First-principles data

GaCd2CuS4 in I-4, no. 82 | DFT-PBEsol | cell volume (Z = 2) 339.7 Å³
monoclinic LiMnO2 in C2/m | DFT (r2SCAN) | volume of the conventional unit cell 73.28 Å³ | number of atoms in the cell 8
InHgCuI6 in C2, no. 5 | r2SCAN+rVV10 | conventional cell volume 1564 Å³ | number of atoms in the cell 36 | volume per atom 43.44 Å³
Rb(H2SeO3)(HSeO3) in P212121 | DFT (LDA) | unit cell volume 594.2 Å³ | number of formula units Z 4
PuY2Li3Te6 in C2/m, no. 12 | r2SCAN+rVV10 | unit cell volume 692.2 Å³ | number of atoms in the cell 24 | volume per atom 28.84 Å³
Pt4PdFe4 in I4/mmm, no. 139 | DFT-PBEsol | volume of the unit cell 244.7 Å³ | number of formula units Z 2
SrTa2O6 (strontium metatantalate) in C2/m, no. 12 | DFT (r2SCAN) | volume of the unit cell (18 atoms) 264.6 Å³
BiGa2Rh4Ta4Sb in I-4, no. 82 | hybrid DFT (HSE06) | cell volume 446.6 Å³ | number of atoms in the cell 24
Al2NiCo in P4/mmm, no. 123 | DFT-PBE | unit cell volume (Z = 1) 47.59 Å³ | volume per atom 11.90 Å³
ordered WSe1.75S0.25 in R3m, no. 160 | PBE+D3(BJ) | cell volume (hexagonal axes) 705.3 Å³ | number of atoms in the cell 36
SnZrO4 in Cmmm, no. 65 | DFT-PBEsol | unit cell volume 150.0 Å³ | number of atoms in the cell 12
GaZnMg5 in P4/mmm, no. 123 | DFT (r2SCAN) | unit cell volume (7 atoms) 146.9 Å³ | volume per atom 20.98 Å³
Au8Ca3Si3 in C2/m, no. 12 | DFT (r2SCAN) | cell volume 544.6 Å³ | number of atoms in the cell 28
Pb2GeHgTe4 in Cmmm | DFT (r2SCAN) | conventional cell volume (Z = 2) 503.5 Å³ | volume per atom 31.47 Å³
LaYS3 (lanthanum yttrium sulfide) in P3m1, no. 156 | MACE-MPA-0 (machine-learned potential) | unit-cell volume (Z = 1) 127.0 Å³
In2Sr3O5Cl2 in P4_2/mnm, no. 136 | r2SCAN+rVV10 | volume of the unit cell 823.2 Å³ | number of formula units Z 4 | volume per atom 17.15 Å³
AgBaF4 in Cmc2_1, no. 36 | DFT (r2SCAN) | unit cell volume (24 atoms) 404.2 Å³ | volume per atom 16.84 Å³
SnRu in Pm-3m, no. 221 | CHGNet 0.3.0 (machine-learned potential) | unit cell volume 33.90 Å³ | number of atoms in the cell 2
PbSe2 (lead diselenide) in I4/mcm, no. 140 | rMS-RPBEl | cell volume V 332.1 Å³ | number of formula units Z 4 | volume per atom 27.67 Å³
LiNbO3-type lead nickelate | r2SCAN+U | volume of the unit cell (hexagonal axes, Z = 6) 355.2 Å³ | volume per atom 11.84 Å³
Hf4LaN6 in Cmcm, no. 63 | DFT (r2SCAN) | cell volume 567.6 Å³ | number of formula units Z 4
V4TiSi3 in I4/mcm, no. 140 | rev-vdW-DF2 | unit-cell volume 426.4 Å³ | number of formula units Z 4
AuPd2La6 in Immm, no. 71 | DFT (r2SCAN) | unit cell volume 1079 Å³ | number of atoms in the cell 36
Rb2GeTe3O12 in R-3m, no. 166 | DFT (r2SCAN) | conventional cell volume (hexagonal axes, 54 atoms) 750.6 Å³
PtLaGeN in P4/nmm, no. 129 | DFT-PBEsol | volume of the unit cell (8 atoms) 137.6 Å³
HgPtS2 in P3m1, no. 156 | vdW-DF-cx (remark: doubtful: it relaxed to a cell whose proportions differ from the given one's by over 8%) | unit cell volume (4 atoms) 81.71 Å³ | volume per atom 20.43 Å³
KReCl5F in I4mm | DFT-PBEsol | unit cell volume (Z = 2) 575.8 Å³
MoHf5 in Cmmm, no. 65 | DFT-PBEsol | cell volume V (Z = 2) 244.8 Å³
ordered Hf0.5Ti0.5Si in P2_1/m, no. 11 | DFT-PBEsol | unit cell volume (8 atoms) 125.4 Å³
Y2SbTe2S in P-3m1, no. 164 | DFT-PBE | unit cell volume (6 atoms) 166.7 Å³
monoclinic Ga2S3 in Cc | MACE-MPA-0 (machine-learned potential) | cell volume V (20 atoms) 460.0 Å³
thiospinel Rh2CuS4 | PET-OMat-S (machine-learned potential) | volume of the conventional unit cell 957.8 Å³ | number of atoms in the cell 56